Within PBEsol, Cs2NaInBr3Cl3 in Fmm2 is found to have an atomic volume of 31.5 Å^3/atom.
Fe<sub>4</sub>NbTi<sub>5</sub> in P4/mmm, #123 was studied in r2SCAN, where its magnetization M equals 0.00 μB/atom.
IrO<sub>6</sub>PtSr<sub>2</sub> in C2/m, #12 was studied in r2SCAN with spin–orbit coupling, where its MAE per unit volume equals 2.88 MJ/m³ and its magnetocrystalline anisotropy energy equals 2.4 meV per magnetic atom.
Within LDA, Li<sub>2</sub>S<sub>6</sub>SiTl<sub>2</sub> in Cc, #9 is found to have an electron effective mass of 0.33 m_0.
Within r2SCAN, Al<sub>5</sub>Cr in R-3c, #167 is found to have an imaginary part of the interband dielectric function at 0.5 eV of 57, an imaginary part of the interband dielectric function at 0.75 eV of 45, an imaginary part of the interband dielectric function at 1 eV of 43, an imaginary part of the interband dielectric function at 1.25 eV of 50, an imaginary part of the interband dielectric function at 1.5 eV of 50 and an imaginary part of the interband dielectric function at 2 eV of 41.
The (012) surface of CaLaAgS3 in Pnma was studied in r2SCAN, where its surface formation energy equals 0.71 J m-2.
Si substituting for Te (6-fold site) in rhombohedral Bi2Te3 in R-3m (1 in 21) was studied in r2SCAN+D3(BJ), where its ΔE<sub>sub</sub> equals 3.04 eV.
AsPRb<sub>2</sub>S<sub>4</sub> in P1, #1 was studied in r2SCAN (remark: doubtful), where its hole effective mass m<sub>h</sub>* harmonically averaged over directions equals 2.095 m_0.
C<sub>9</sub>H<sub>12</sub>N<sub>2</sub>O<sub>3</sub> in P-1, #2 was studied in r2SCAN+rVV10, where its N 2p orbital occupancy per atom equals 3.5 and its VBM-referenced center of mass of the occupied N 2p partial DOS equals -4.62 eV.
TiBO3 in C2/c was studied in r2SCAN+U shifted to the HSE06 gap, where its refractive index at 589 nm at 8° to the c axis equals 1.95, its refractive index (589 nm, nearly ⊥ bc plane) equals 2.00 and its refractive index at 589 nm for light polarized along b equals 2.03.
NbAl<sub>3</sub> on InP(100) was studied in r2SCAN with HSE06 band edges (remark: this method failed its lab check), where its n-type barrier height equals 0.28 eV and its p-type barrier height equals 1.06 eV.
InSn<sub>2</sub>Sr in P4/mmm, #123 was studied in r2SCAN, where its modulus of elasticity in shear equals 20.1 GPa, its E-modulus equals 51.7 GPa, its lateral contraction ratio ν equals 0.29, its mass per unit volume equals 6.18 g/cm³, its bulk modulus of elasticity equals 39.7 GPa and its universal anisotropy index (5G_V/G<sub>R</sub> + K<sub>V</sub>/K<sub>R</sub> − 6) equals 0.49.
Be<sub>2</sub>Br<sub>6</sub>HgRb<sub>2</sub> in P-1, #2 was studied in r2SCAN+rVV10, where its hole mass m<sub>h</sub> at 8 degrees from [110] equals 2.6 m_0, its hole mass m<sub>h</sub> at 13 degrees from [1−10] equals 3.9 m_0 and its m<sub>h</sub>* (10° from c*) equals 11 m_0.
Ca<sub>4</sub>GeMg<sub>4</sub>Sn<sub>3</sub> in I4mm, #107 was studied in PBEsol, where its shear sound speed (polycrystalline) equals 2.806 km s⁻¹ and its Debye temperature from elastic wave velocities equals 312.5 K.
Ag<sub>3</sub>Br<sub>2</sub>F<sub>6</sub>Ru in C2/m, #12 was studied in r2SCAN, where its convex hull distance ΔE<sub>hull</sub> equals 0.0 meV/atom, its cohesive energy equals 3.29 eV/atom and its mass per unit volume equals 5.31 g/cm³.
Within G0W0 from r2SCAN, plus r2SCAN's shift by spin-orbit coupling, B<sub>11</sub>Ba<sub>4</sub>FO<sub>20</sub> in Cmc2<sub>1</sub>, #36 (at the r2SCAN geometry) is found to have a calculated smallest direct gap of 8.02 eV.